Computed values

compound & space group & method & Debye characteristic temperature from elastic data [K] \\
\hline
YCuAu$_2$ & P4/mmm, tetragonal & PBEsol & 169.6 \\